{"compound": "catangasite (TaGa₃Ca₃Si₂O₁₄)", "method": "r2SCAN meta-GGA", "magnetic moment [μB per atom]": 0.00}
{"compound": "CoAg7", "space_group": "I4/mmm", "method": "r2SCAN meta-GGA", "remark": "not the ground state", "magnetic moment [μB per atom]": 0.24}
{"compound": "In₄Ni₄Sr₃", "space_group": "I4̄3m, #217", "method": "r2SCAN meta-GGA", "magnetic moment [μB per atom]": 0.00}
{"compound": "MoPO₅", "space_group": "C2/c, #15", "system": "at 6 GPa", "method": "N12", "magnetic moment [μB per atom]": 0.14}
{"compound": "Cd₅Mg₃SbN", "space_group": "Cm, #8", "method": "r2SCAN meta-GGA", "magnetic moment [μB per atom]": 0.00}
{"compound": "cubic perovskite CaCsF₃", "space_group": "Pm3̄m, #221", "method": "r2SCAN meta-GGA", "magnetic moment [μB per atom]": 0.00}
{"compound": "HfCrTlSe₄", "space_group": "P2/m, #10", "method": "r2SCAN+rVV10", "magnetic moment [μB per atom]": 0.00}
{"compound": "NiCoCl₆", "space_group": "P3̄1m, #162", "method": "rev-vdW-DF2", "magnetic moment [μB per atom]": 0.12}
{"compound": "Pb₂Mg₃Na₂", "space_group": "Ibam, #72", "method": "r2SCAN meta-GGA", "magnetic moment [μB per atom]": 0.00}
{"compound": "UMnLiSe₄", "space_group": "Imma, #74", "method": "r2SCAN+rVV10", "magnetic moment [μB per atom]": 0.86}
{"compound": "NaMoN2", "space_group": "Pbca", "method": "r2SCAN meta-GGA", "remark": "the magnetic order is undecided", "magnetic moment [μB per atom]": 0.00}
{"compound": "GaRhYSb₃", "space_group": "P4mm, #99", "method": "r2SCAN+rVV10", "magnetic moment [μB per atom]": 0.00}